DFT (r2SCAN) predicts that AlTi₂Sc (space group Cmcm, no. 63) has a Curie–Weiss temperature of -231 K, an energy span of the magnon dispersion of 280 meV, a spin-wave velocity along the fastest direction of 85 km s⁻¹ and a smallest spin wave velocity of 36 km s⁻¹.
DFT (r2SCAN) predicts that IrCrSrO₆ (space group P312, no. 149) has a Curie–Weiss temperature of -491 K.
DFT (r2SCAN) predicts that RuSrSbO₆ (space group P312, no. 149) has a Curie–Weiss temperature of -146 K.
r²SCAN+U predicts that MnEuOS (space group P6₃mc, no. 186) has a Curie–Weiss temperature of -259 K.
r²SCAN+rVV10 predicts that elpasolite GdLiCs₂Br₆ has a Curie–Weiss temperature of -0.62 K.
r²SCAN+U+rVV10 predicts that VCdCsCl₆ (space group C2, no. 5) has a Curie–Weiss temperature of -3.2 K.
DFT (r2SCAN) predicts that Fe₅Bi₄SrO₁₅ (space group P1, no. 1) has a Curie–Weiss temperature of -625 K.
DFT (r2SCAN) predicts that PdBa₂TeO₆ (space group C2/m, no. 12) has a Curie–Weiss temperature of -71 K.
r²SCAN+U predicts that WSnF₆ (space group C2/c, no. 15) has a Curie–Weiss temperature of -0.57 K.
DFT (r2SCAN) gives TcAc₂LiO₆ (space group P2₁/c, no. 14) a Curie–Weiss temperature of 28 K.
DFT (r2SCAN) predicts that BaLa2Co3O9 (space group P-1) has a Curie–Weiss temperature of -367 K.
DFT (r2SCAN) gives tin(II) tungstate (space group Cmmm, no. 65) a Curie–Weiss temperature of -528 K.
r²SCAN+U predicts that fenaksite (FeNaKSi₄O₁₀) has a Curie–Weiss temperature of 7.9 K.
r²SCAN+U gives NiZnF₄ (space group Cmmm, no. 65) a Curie–Weiss temperature of -7.8 K.
r²SCAN+U predicts that Fe₂OF₃ (space group Amm2, no. 38) has a Curie–Weiss temperature of -678 K.
r²SCAN+U predicts that TiV2O6 (space group Cm) has a Curie–Weiss temperature of 13 K.
DFT (r2SCAN) gives MnBi₄S₇ (space group C2/m, no. 12) a Curie–Weiss temperature of -72 K.
DFT (r2SCAN) gives nonacobalt octasulfide (space group Fm3̄m, no. 225) (remark: With all its spins parallel, the crystal lies 0.42 meV per spin above this order in r2SCAN, which is far less than in the model. So its spins don't follow the model, and none of these values can be relied on) a Curie–Weiss temperature of -86 K.
DFT (r2SCAN) predicts that RuIn₂BiO₈ (space group Cmmm, no. 65) has a Curie–Weiss temperature of -87 K.
DFT (r2SCAN) predicts that Y5InGe2 (space group I4/mcm) has a Curie–Weiss temperature of 13 K.
DFT (r2SCAN) predicts that MnZn₄Se₅ (space group R3m, no. 160) has a Curie–Weiss temperature of -495 K.
DFT (r2SCAN) predicts that Sc3Mg2Cu2 (space group Cmmm) has a Curie–Weiss temperature of 62 K.
r²SCAN+rVV10 predicts that SnMnBaSe₄ (space group Fdd2, no. 43) has a Curie–Weiss temperature of -44 K.
DFT (r2SCAN) predicts that Mn₃MgSe₄ (space group Pmn2₁, no. 31) has a Curie–Weiss temperature of -504 K.